First-principles data

With r²SCAN and r²SCAN+rVV10, we obtain for cubic ZnRh2Te4 [Fd-3m, no. 227] a highest polar longitudinal frequency of 233 cm-1.
Calculations on monoclinic BiBr3 [C2/m, no. 12] with r²SCAN and r²SCAN+rVV10 yield a highest polar longitudinal frequency of 186 cm-1.
Calculations on tetragonal Na5Sm4Si4O16F [I-4, no. 82] with DFT-r2SCAN yield a highest polar longitudinal frequency of 1034 cm-1.
Calculations on half-Heusler ZrRhSb with DFT-r2SCAN yield a highest polar longitudinal frequency of 246 cm-1.
With r²SCAN+U and HSE06, we obtain for CeB4O6(OH)2Cl [Cc] a highest polar longitudinal frequency of 3652 cm-1.
Calculations on triclinic Sb2S3 [P-1, no. 2] with r²SCAN and r²SCAN+rVV10 yield a highest polar longitudinal frequency of 351 cm-1.
Calculations on MgZr(SO4)3 [R3c] with DFT-r2SCAN (remark: has imaginary modes) yield a highest polar longitudinal frequency of 1341 cm-1.
Calculations on triclinic BaSrCaWO6 [P-1, no. 2] with DFT-r2SCAN yield a highest polar longitudinal frequency of 734 cm-1.